DFT results

| formula | symmetry | method | result |
|---|---|---|---|
| Ag2WS4 | P-42m | r2SCAN+rVV10 | valence-band hole effective mass within the ab plane 0.58 m_0; effective mass of holes in the c direction 3.0 m_0 |
| ZrMoGe | Cmce | DFT-r2SCAN | r2SCAN logarithmically averaged phonon energy ħω_log 14.3 meV; λ_L (clean limit) 72 nm; intrinsic coherence length ξ_0 from r²SCAN 53 nm; Fermi-surface variation of the superconducting energy gap Δ calculated with r2SCAN 78 %; λ⟨ω²⟩ (r2SCAN) 248 meV² |
| Ti3NbZn2 | P4/mmm | DFT-r2SCAN | magnitude of C_Q(Zn) 4.16 MHz; Zn NQR frequency ν_NQR (highest line) 1.25 MHz |
| BaNiRuP₂ | I-4m2 | DFT-HSE06 | computed electronic band gap 0.00 eV |